Simulation summary

When AgCu3O4 (space group P42/m) is calculated with r2SCAN, the mean on-site interatomic force constant (IFC) for Ag is 96 N/m, the mean on-site interatomic force constant (IFC) for Cu is 272 N/m and the mean on-site interatomic force constant (IFC) for O is 187 N/m.

When ErK4S8Tb3 (space group R-3m) is calculated with r²SCAN+rVV10, the electron band mass is 0.59 m₀.

We ran DD-RSH-CAM on Mg on Al's site in alpha-Al2O3 (space group R-3c) (remark: further charges may be stable) and found that its zero-phonon line for electron capture in charge state 0 is 7.83 eV, its Franck–Condon relaxation energy on electron trapping by the 0 charge state is 1.76 eV, its mean phonon energy E_ph for capture of an electron by the 0 charge state is 75 meV, its lower bound to the Huang-Rhys S factor for electron capture at a centre in charge state 0 is 23.6, its classical activation energy for non-radiative electron capture by a centre of charge 0 is 5.24 eV and its photoluminescence peak energy for radiative recombination of a conduction-band electron with the defect in charge state 0 is 6.07 eV.

When Gd7Pt3 (space group P6_3mc) is calculated with r2SCAN, the calculated E_g (with SOC) is 0.00 eV.

We ran r2SCAN on dilute vanadium substituting for W in δ-NW and found that its dissolution energy at saturation is -1.12 eV and its volume change ΔV is -3.1 Å³ per solute atom.

We ran r²SCAN+rVV10 on BiCuOTe (space group P4/nmm) and found that its shear elastic modulus is 27 GPa and its Young's modulus E is 73 GPa.

We ran r2SCAN on Bi3FeZr5 (space group P-62m) and found that its ΔH_f is -0.41 eV atom⁻¹.

When BIr3Sc (space group Pm-3m) is calculated with PBEsol + SOC, the intrinsic resistivity at 300 K is 28.0 μΩ·cm.

When MgSeTe4Zn4 (space group Imm2) (-1.2% axial strain in the [001] direction) is calculated with r2SCAN, the ε(0) is 9.8.

When Y2AgGa3 (space group P63/mmc) is calculated with r2SCAN, the Y 4d PDOS per atom integrated over occupied states is 2.1, the occupied Y 4d band center relative to the Fermi level is -2.34 eV, the Ag 4d PDOS per atom integrated over occupied states is 9.7, the occupied Ag 4d band center relative to the Fermi level is -5.45 eV, the Ga 4s PDOS per atom integrated over occupied states is 1.1 and the occupied Ga 4s band center relative to the Fermi level is -6.87 eV.

We ran r2SCAN on Cs2O5Ti2 (space group C2/m) and found that its energy above the hull (EAH) is 0.0 meV per atom, its crystal binding energy relative to isolated atoms is 5.67 eV atom⁻¹ and its ρ is 4.54 g cm⁻³.

When Cs2F5MoO (space group I4mm) is calculated with PBEsol, the net magnetization is 0.11 Bohr magnetons per atom.

When Br3FeTl (space group Pnma) is calculated with HSE06, the calculated electronic band gap is 3.31 eV.

When Ga2InSb3 (space group Imm2) is calculated with PBEsol, the ΔH_f is -0.10 eV atom⁻¹.

When CrB-type GaSc is calculated with r2SCAN (remark: the magnetic order is undecided), the net magnetization is 0.10 Bohr magnetons per atom.

When AsBiCd (space group P3m1) is calculated with r²SCAN+SOC, the calculated electronic band gap is 0.00 eV.